{"formula": "BiLa₂(101) surface", "sg": "#139", "case": "outermost layer La, subsurface La and La", "xc": "r²SCAN+rVV10", "workfunction [eV]": 3.0}
{"formula": "GaCu₂Sr(101̄4) surface", "sg": "#166", "xc": "r2SCAN", "workfunction [eV]": 3.2}
{"formula": "Ni₃Mg₂Si Laves phase(101̄1) surface", "case": "outermost layer Ni₂Si, subsurface Mg", "xc": "r2SCAN", "workfunction [eV]": 5.0}
{"formula": "C15 Cr₂Hf(111) surface", "case": "outermost layer Hf, subsurface Cr", "xc": "r2SCAN", "workfunction [eV]": 4.0}
{"formula": "WTaTi(112̄0) surface", "sg": "#156", "case": "6.8 Å film", "xc": "r²SCAN+D3(BJ)", "workfunction [eV]": 4.7}
{"formula": "Zr₁₅Hf₄N₂₀(0001) surface", "sg": "#164", "xc": "r2SCAN", "workfunction [eV]": 5.8}
{"formula": "AuMg₂(102) surface", "sg": "#62", "xc": "r2SCAN", "workfunction [eV]": 3.5}
{"formula": "CoZrSi(101) surface", "sg": "#62", "xc": "r2SCAN", "workfunction [eV]": 3.4}
{"formula": "Pt₃Ba₂O₈(111) surface", "sg": "#12", "case": "outermost layer O, subsurface PtO", "xc": "r2SCAN", "workfunction [eV]": 4.6}
{"formula": "Zr5Mo", "sg": "C2/m", "case": "(001) surface", "xc": "r2SCAN", "workfunction [eV]": 3.4}
{"formula": "Nb3SiC", "sg": "Cmcm", "case": "(130) surface", "xc": "r2SCAN", "workfunction [eV]": 4.3}
{"formula": "Cu₃Pt₄Sb(116) surface", "sg": "#139", "xc": "r2SCAN", "workfunction [eV]": 4.9}
{"formula": "CoSe", "case": "sheet", "xc": "r2SCAN", "workfunction [eV]": 4.5}
{"formula": "RuLa₃Si₃(001) surface", "sg": "#12", "case": "outermost layer La, subsurface Si", "xc": "r2SCAN", "workfunction [eV]": 2.4}
{"formula": "Y3Pd2Ga3Ge", "sg": "P-62m", "case": "(10-10) surface, 6.4 Å film", "xc": "LDA", "workfunction [eV]": 3.0}
{"formula": "WFe4Pt", "sg": "F-43m", "case": "(100) surface, ending in Pt over 2 Fe", "xc": "r2SCAN", "workfunction [eV]": 4.8}